{"formula": "Ba2CaCuMn2F14", "sg": "C2/c, #15", "xc": "r2SCAN+U", "theoretical Eg^dir [eV]": 2.06}
{"formula": "Ra3Ti3O8", "sg": "P-1", "xc": "r2SCAN+U", "E(VB) − E(VB−1) in the spin channel of the valence-band maximum [eV]": 0.74}
{"formula": "Mg3HfRh4", "sg": "P4/mmm, #123", "xc": "DFT (r2SCAN)", "resistivity–mean free path product along the worst axis [×10⁻¹⁶ Ω m²]": 13.5}
{"formula": "Zn2SiSe4", "sg": "I-42m, #121", "xc": "hybrid DFT (HSE06)", "high-frequency relative permittivity": 5.88, "refractive index n": 2.42, "optical birefringence": 0.026, "below-gap reflectance": 0.173, "αe [Å³ per formula unit]": 24.8}
{"formula": "CaPtPdAl2", "sg": "P4/nmm", "case": "neutral Ca interstitial, 30-atom cell, from the pure elements", "xc": "hybrid DFT (HSE06)", "remark": "doubtful: it includes the strain energy of another functional's geometry", "E_f [eV]": 2.99}
{"formula": "Zn4NiSe5", "sg": "P1, #1", "xc": "DFT (r2SCAN)", "bandgap pressure coefficient αP [meV/GPa]": -26.2, "theoretical dE_g/d ln V [eV]": 1.68, "theoretical direct-gap volume deformation potential aV [eV]": 0.92, "volume dependence of the magnetic moment, ∂ln m/∂ln V": 0.36, "bulk modulus [GPa]": 64.0}
{"formula": "Rh5Pt6Cu", "sg": "Immm, #71", "xc": "DFT (r2SCAN)", "plasma frequency [eV]": 4.61, "root mean square (RMS) electron velocity on the Fermi surface [×10⁵ m/s]": 3.03, "λ × ρ0 [×10⁻¹⁶ Ω m²]": 8.12, "min. plasma freq. [eV]": 4.29, "largest principal plasma frequency [eV]": 4.92, "ρ0λ along the best axis [×10⁻¹⁶ Ω m²]": 7.11}
{"formula": "Y2MnSnO6", "sg": "R3, #146", "case": "temp. 600 K", "xc": "r2SCAN+U", "frequency ω at which the normalized cumulative κL reaches 50% [1/cm]": 59, "frequency ω at which the normalized cumulative κL reaches 90% [1/cm]": 166}
{"formula": "Sr2ScTaO6", "sg": "P21/c", "xc": "DFT (r2SCAN)", "elastic stiffness constant C11 [GPa]": 283, "elastic stiffness constant C12 [GPa]": 109, "elastic stiffness constant C13 [GPa]": 113, "elastic stiffness constant C22 [GPa]": 284, "elastic stiffness constant C23 [GPa]": 90.9, "elastic stiffness constant C33 [GPa]": 290}
{"formula": "NaZr2B5", "sg": "R-3m, #166", "xc": "r2SCAN+rVV10", "surface energy weighted by Wulff facet area fractions [J/m²]": 0.89, "Wulff area ratio A_{hkl}/A_total for the dominant form [%]": 78, "equilibrium morphology flatness": 6.61, "particle elongation (Gibbs–Wulff construction)": 1, "equilibrium morphology sphericity": 0.54, "5 nm particle formation energy [eV per atom]": -0.615}
{"formula": "Cs3H2F", "sg": "I4/mmm, #139", "xc": "PET-MAD-S 1.6 (machine-learned potential)", "wavenumber of the lowest-lying optical phonon at the Brillouin zone centre (negative if imaginary) [1/cm]": 28.50}
{"formula": "Na2NiRh3F12", "sg": "R-3m", "xc": "DFT (r2SCAN)", "⟨μ_spin(Ni)⟩ including induced moments [μ_B]": 1}
{"formula": "La5AgSe8", "sg": "I-4, #82", "case": "conduction-band electrons", "xc": "r2SCAN + SOC", "thermopower S with 1e+18 carriers/cm³ at 300 K [uV/K]": -463, "thermopower S with 1e+19 carriers/cm³ at 300 K [uV/K]": -269, "thermopower S with 1e+20 carriers/cm³ at 300 K [uV/K]": -105, "thermopower S with 1e+21 carriers/cm³ at 300 K [uV/K]": -47}
{"formula": "Ba4Sr3Ca4", "sg": "C2/m, #12", "xc": "DFT (r2SCAN)", "first-neighbor distance r(Ca–Ca) [angstrom]": 4.00, "distance between the nearest strontium and calcium atoms [angstrom]": 4.04, "first-neighbor distance r(Ba–Ba) [angstrom]": 4.08, "first-neighbor distance r(Sr–Sr) [angstrom]": 4.08}
{"formula": "Pt4Cu3", "sg": "I4/mmm, #139", "xc": "SevenNet-l3i5 (machine-learned potential)", "elastic stiffness constant C44 [GPa]": 99.93, "isotropic Poisson ratio (VRH)": 0.369, "longitudinal wave velocity of the polycrystalline aggregate [km s⁻¹]": 4.269, "transverse sound velocity vt of the polycrystalline aggregate [km s⁻¹]": 1.947, "Debye temperature from elastic constants [K]": 271.2}
{"formula": "Nb3Pd", "sg": "Cmmm, #65", "xc": "DFT (r2SCAN)", "principal EFG component Vzz at the Pd site [×10²¹ V/m²]": -5.16, "ηQ(Pd)": 0.29, "abs(CQ) for Pd [MHz]": 82.3, "highest NQR transition frequency for Pd [MHz]": 24.3}